Computed values

According to r²SCAN+rVV10, Mo(110) on SnO2(110) (rutile structure) has a separation between the metal and substrate slabs of 1.51 Å.
According to r²SCAN+rVV10, CuPd(110) on Ta3N5(011) (pseudobrookite structure) has a separation between the metal and substrate slabs of 1.14 Å.
At the r²SCAN+rVV10 level, Ru(0001)/Ca-terminated CaSnO₃(010) (orthorhombic perovskite type) shows a separation between the metal and substrate slabs of 2.37 Å.
According to r²SCAN+rVV10, Sc(0001) on CaF2(110) (fluorite structure) has a separation between the metal and substrate slabs of 2.37 Å.
According to r²SCAN+rVV10, Pt(111)/CaZrO₃(001) (orthorhombic perovskite type) has a separation between the metal and substrate slabs of 2.02 Å.
According to r²SCAN+rVV10, Ag(001)/SrHfO₃(001) (orthorhombic perovskite type) has a separation between the metal and substrate slabs of 2.31 Å.
According to r²SCAN+rVV10, Rh(111)/CoSi(110) (FeSi type) has a separation between the metal and substrate slabs of 1.63 Å.
At the r²SCAN+rVV10 level, CuZn(110)/Sr-terminated SrHfO₃(010) (orthorhombic perovskite type) shows a separation between the metal and substrate slabs of 2.79 Å.